Simulation summary

formula, symmetry, case, theory, remark, result
HfTiSe2Te2, P3m1, -, PBEsol+DMFT, -, maximum long-time d-shell magnetic moment in the paramagnetic phase 0.094 Bohr magnetons; largest instantaneous d-shell magnetic moment 1.494 Bohr magnetons; m*/m_band 1.114
Heusler MnCo2Si, Fm-3m, -, PBEsol+DMFT, -, maximum long-time d-shell magnetic moment in the paramagnetic phase 3.303 Bohr magnetons; largest instantaneous d-shell magnetic moment 3.503 Bohr magnetons
SrCaIr2Fe2Si4, #21, -, PBEsol+DMFT, -, maximum long-time d-shell magnetic moment in the paramagnetic phase 0.430 Bohr magnetons; largest instantaneous d-shell magnetic moment 1.734 Bohr magnetons; m*/m_band 1.360
V5Ru, #65, -, PBEsol+DMFT, -, maximum long-time d-shell magnetic moment in the paramagnetic phase 0.300 Bohr magnetons; largest instantaneous d-shell magnetic moment 1.896 Bohr magnetons; m*/m_band 1.278
cobalt chloride, #225, -, PBEsol+DMFT, not the ground state, maximum long-time d-shell magnetic moment in the paramagnetic phase 2.908 Bohr magnetons; largest instantaneous d-shell magnetic moment 2.925 Bohr magnetons
Nb2Se5, #15, -, PBEsol+DMFT, -, maximum long-time d-shell magnetic moment in the paramagnetic phase 0.064 Bohr magnetons; largest instantaneous d-shell magnetic moment 1.699 Bohr magnetons; m*/m_band 1.090
NbWMoSe6, #8, -, PBEsol+DMFT, -, maximum long-time d-shell magnetic moment in the paramagnetic phase 0.177 Bohr magnetons; largest instantaneous d-shell magnetic moment 1.704 Bohr magnetons; m*/m_band 1.064
NbSb, #198, -, PBEsol+DMFT, -, maximum long-time d-shell magnetic moment in the paramagnetic phase 0.138 Bohr magnetons; largest instantaneous d-shell magnetic moment 1.765 Bohr magnetons; m*/m_band 1.134
MnFeGe, #59, +1.6% isotropic strain within the (001) plane, PBEsol+DMFT, -, maximum long-time d-shell magnetic moment in the paramagnetic phase 2.833 Bohr magnetons; largest instantaneous d-shell magnetic moment 3.163 Bohr magnetons
Co2Pt7, #69, "substitutional Ir impurity at the Co site (IrCo), substitution level 1/6", PBEsol+DMFT, -, maximum long-time d-shell magnetic moment in the paramagnetic phase 1.764 Bohr magnetons; largest instantaneous d-shell magnetic moment 1.990 Bohr magnetons
RuMn, #123, -, PBEsol+DMFT, -, maximum long-time d-shell magnetic moment in the paramagnetic phase 1.401 Bohr magnetons; largest instantaneous d-shell magnetic moment 2.473 Bohr magnetons; m*/m_band 2.550
MnAl6Ge2, #189, -, PBEsol+DMFT, -, maximum long-time d-shell magnetic moment in the paramagnetic phase 0.515 Bohr magnetons; largest instantaneous d-shell magnetic moment 1.905 Bohr magnetons; m*/m_band 1.544
ordered Ni3Te1.5Se0.5, #146, at the lattice parameters of Pd6Te3Se, PBEsol+DMFT, -, maximum long-time d-shell magnetic moment in the paramagnetic phase 0.224 Bohr magnetons; largest instantaneous d-shell magnetic moment 1.014 Bohr magnetons; m*/m_band 1.976
MnRh2Ga4, P4/mmm, -, PBEsol+DMFT, -, maximum long-time d-shell magnetic moment in the paramagnetic phase 2.288 Bohr magnetons; largest instantaneous d-shell magnetic moment 2.840 Bohr magnetons
Zr3TiN4, I4/mmm, "neutral Zr vacancy (site 1 of 2), 32-atom cell", PBEsol+DMFT, -, maximum long-time d-shell magnetic moment in the paramagnetic phase 0.143 Bohr magnetons; largest instantaneous d-shell magnetic moment 1.422 Bohr magnetons
LaFeGe3, #107, -2.25% isotropic strain within the (001) plane, PBEsol+DMFT, -, maximum long-time d-shell magnetic moment in the paramagnetic phase 0.210 Bohr magnetons; largest instantaneous d-shell magnetic moment 1.701 Bohr magnetons; m*/m_band 1.246